Formula & Space group & Functional & Result \\
\hline
AlNiBi2O6 & P4/mmm, No. 123 & PBE & volume of the conventional unit cell (Z = 1) 110.5 Å³ \\
GaTeO4H & P21/m, No. 11 & vdW-DF-cx & unit cell volume 161.6 Å³; number of formula units Z 2 \\
AgInTe2 & I-42d & MACE-MPA-0+D3(BJ) (machine-learned potential) & volume of the conventional unit cell 535.6 Å³; number of atoms in the cell 16 \\
Mo4CrNb & Cmmm, No. 65 & SevenNet-0 (machine-learned potential) & unit cell volume (12 atoms) 189.0 Å³; volume per atom 15.75 Å³ \\
Co6TiSc & Fm-3m, No. 225 & r²SCAN & conventional cell volume (32 atoms) 389.4 Å³ \\
Ga6CdMgEr2 & Imm2, No. 44 & r²SCAN & conventional cell volume 382.2 Å³; number of formula units Z 2 \\
Al15AgNi2Nb3 & Cm, No. 8 & HSE06 & unit cell volume 671.5 Å³; number of formula units Z 2 \\
TcCs2Br4I2 & I4/mmm, No. 139 & PET-OMAD-S (machine-learned potential) & volume of the conventional unit cell (18 atoms) 609.1 Å³ \\
Cu2LuGdGe2 & P3m1, No. 156 & r²SCAN & cell volume (Z = 1) 111.2 Å³ \\
Al2CO & P-6m2 & LDA & cell volume 40.70 Å³; number of formula units Z 1 \\
Be2Cu & Fd-3m & LDA & cell volume (Z = 8) 201.9 Å³; volume per atom 8.412 Å³ \\
Hg2SSe & P1, No. 1 & PBEsol & unit-cell volume 217.9 Å³; number of formula units Z 2 \\
Co2Mo2W & I4mm, No. 107 & r²SCAN & unit cell volume 137.1 Å³; number of formula units Z 2 \\
Sn3Ge2Sb2Te8 & P-3m1, No. 164 & r2SCAN+rVV10 & unit cell volume 458.4 Å³; number of formula units Z 1; volume per atom 30.56 Å³ \\
FeGeS2 & C2/c & r2SCAN+rVV10 & unit cell volume (64 atoms) 1458 Å³ \\
Cu2PtSc4Mg & R-3m, No. 166 & PBEsol & unit-cell volume (hexagonal axes, Z = 3) 432.7 Å³; volume per atom 18.03 Å³ \\
NiAs-type nickel selenide & - & r²SCAN & unit cell volume 64.56 Å³; number of atoms in the cell 4 \\
MgH4O2BrCl & Cm, No. 8 & HSE06 & volume of the conventional unit cell (Z = 2) 273.2 Å³ \\
NaVO2(IO3)2·H2O & P21 & r2SCAN+rVV10 & cell volume V (Z = 2) 383.4 Å³; volume per atom 12.78 Å³ \\
GaRhLa & P4/nmm, No. 129 & r²SCAN & unit cell volume 135.1 Å³; number of formula units Z 2 \\
CoAlO3 & P21/m & r2SCAN+U+rVV10 & volume of the conventional unit cell 98.60 Å³; number of atoms in the cell 10 \\
Pb4Zn & Ccce, No. 68 & PBEsol & cell volume (20 atoms) 560.2 Å³; volume per atom 28.01 Å³ \\
Au4Cu2Ho & I4/mmm, No. 139 & r²SCAN & unit-cell volume (14 atoms) 243.9 Å³ \\
NiFe3Ba2As4 & P-1, No. 2 & r²SCAN & unit-cell volume (Z = 2) 420.4 Å³ \\